DFT-r2SCAN gives K2SrCaF6 (space group P21/c) a density of states effective mass for electrons of 0.56 m_e, a N_c at room temperature of 1.1e+19 per cm³, a gap to the next-higher conduction band of 1.73 eV, a m_h* of 28 m_e, a density of states effective mass of holes of 36 m_e and a VB effective density of states at room temperature of 5.5e+21 per cm³. DFT-PBEsol gives Mg2In3GaO8 (space group R-3m) (-2.4% (11-20) biaxial strain) a theoretical direct gap E_g,dir of 2.081 eV. LAK predicts that ordered GeS0.5Te0.5 (space group Pm) has a median optical transition energy of 2.838 eV. DFT-r2SCAN gives Pd5In2Ga (space group Pbam) a mean net atomic charge of Pd from Bader analysis of -0.42 e, a mean net atomic charge of In from Bader analysis of 0.76 e and a mean net atomic charge of Ga from Bader analysis of 0.59 e. r²SCAN+rVV10 gives BaSbSe2F (space group P-1) a Sb–Se nearest-neighbor distance of 2.51 Å and a Ba–F nearest-neighbor distance of 2.66 Å. DFT-r2SCAN gives Ca2Ni3Si2 (space group C2/m) a spectral reflectance R(λ) at 450 nm of 42 %, a spectral reflectance R(λ) at 550 nm of 47 %, a spectral reflectance R(λ) at 633 nm of 50 % and a spectral reflectance R(λ) at 650 nm of 50 %. DFT-r2SCAN gives AcAu3Sc4O12 (space group Im-3) an average QTAIM atomic volume of Au of 16.4 Å^3, an average QTAIM atomic volume of Sc of 8.3 Å^3, an average QTAIM atomic volume of Ac of 18.9 Å^3 and an average QTAIM atomic volume of O of 12.0 Å^3. r²SCAN+rVV10 with HSE06 band edges gives the cubic SrZrO3(100)/tetragonal MgF2(100) heterojunction, lattice match 2 a valence-band edge of SrZrO3 above that of MgF2 of 3.41 eV and a conduction-band edge of SrZrO3 above that of MgF2 of -1.37 eV.